DFT results

WPt (space group Pmma) was studied in DFT (PBEsol), where its lowest ω_opt(Γ) (< 0 if imaginary) equals 90.49 cm-1.
Within r2SCAN+rVV10, the Mo2C(101)–Na(110) interface is found to have an interfacial separation of 1.90 Å.
Ca2H3B5O11 (space group C2) was studied in r2SCAN meta-GGA, where its mean Ca Bader volume equals 12.2 Å³, its mean H Bader volume equals 2.1 Å³, its mean B Bader volume equals 1.3 Å³ and its mean O Bader volume equals 14.2 Å³.
SrAlBi (space group Pnma) was studied in r2SCAN+rVV10, where its N(E_F) equals 0.16 per eV per atom.
La6BiO12 (space group R-3) was studied in r2SCAN meta-GGA, where its maximum local magnetic moment equals 0.16 Bohr magnetons, its magnetic polarization J equals 0.04 T, its unsigned degree of spin polarisation at E_F equals 99 % and its energy by which FM order is favored over the best competing order equals 11 meV per magnetic atom.
Within r2SCAN meta-GGA, Ti6VS12 (space group C2/m) is found to have a N(E_F) of 0.29 per eV per atom.
A (103) slab of Y2GaRhW2O12 (space group P21) (on: cation) was studied in r2SCAN meta-GGA, where its E_ad of H2O on a metal(loid) cation equals -1.61 eV, its E_ad of NH3 on a metal(loid) cation equals -2.01 eV and its relative energy of adsorption ΔE_ad(H2O) − ΔE_ad(NH3) at a surface metal or metalloid ion equals 0.40 eV.
Within r2SCAN meta-GGA, Pd5Pt2 (space group C2/m) is found to have a nearest-neighbour Pd–Pd distance of 2.76 Å, a nearest-neighbour bond length d(Pd–Pt) of 2.76 Å and a nearest-neighbour Pt–Pt distance of 2.76 Å.